{"compound": "BaCaBi2O4I2", "space_group": "Amm2", "method": "r²SCAN", "volume of the conventional unit cell [Å³]": 473.0, "number of formula units Z": 2}